Cl₁₂NpTl₆ (P-1), Np-237 Moessbauer spectrometry
functional: DFT (r2SCAN)
mean isomer shift against NpAl2: -4 mm/s